## Y2Fe2Pd (space group I4/mmm, tetragonal)
r²SCAN results
cell volume (10 atoms): 201.2 Å³

## Co3Au3Sn2 (space group R3m)
LAK results
remark: doubtful
cell volume (hexagonal axes, 24 atoms): 457.4 Å³

## NaCa2TaO5 (space group Immm, orthorhombic)
MACE-MPA-0 (machine-learned potential) results
cell volume (Z = 2): 260.7 Å³
volume per atom: 14.48 Å³

## TiMo3 (space group Fm-3m, cubic)
MS0 results
cell volume: 248.3 Å³
number of atoms in the cell: 16

## AsOBr (space group C2)
r2SCAN+D4 results
cell volume (Z = 4): 289.1 Å³

## zinc cobaltite (space group Fd-3m, cubic)
r2SCAN+U results
cell volume: 525.3 Å³
number of atoms in the cell: 56

## tellurium-I
r2SCAN+D3(BJ) results
cell volume (3 atoms): 101.5 Å³

## PtCuGa6 (space group P-6m2, hexagonal)
GGA-PBEsol results
cell volume (Z = 1): 133.4 Å³

## C18H5BO2NSClF10 (space group P-1)
HSE06+D3 results
cell volume: 963.3 Å³
number of atoms in the cell: 78

## alpha-quartz germanium oxide (space group P3121, trigonal)
rigid-ion Morse (force field) results
cell volume (9 atoms): 149.6 Å³
volume per atom: 16.62 Å³

## CsTiSeS2 (space group P-1, triclinic)
PET-MAD-S 1.6+D3(BJ) (machine-learned potential) results
cell volume: 304.1 Å³
number of formula units Z: 2
volume per atom: 30.41 Å³

## BiCuO2 (space group R-3m, rhombohedral)
r²SCAN results
cell volume (hexagonal axes): 206.4 Å³
number of formula units Z: 3

## Fe3Co4Ga (space group Im-3m)
r²SCAN results
cell volume: 183.5 Å³
number of formula units Z: 2

## Si2SO3 (space group C2, monoclinic)
HSE06 results
cell volume (Z = 2): 203.6 Å³

## Ra2Mn(OH)6 (space group P21/c, monoclinic)
r2SCAN+U results
cell volume (Z = 2): 347.1 Å³
volume per atom: 11.57 Å³

## Mn2Al3Si2 (space group Cm, monoclinic)
r²SCAN results
cell volume: 184.5 Å³
number of atoms in the cell: 14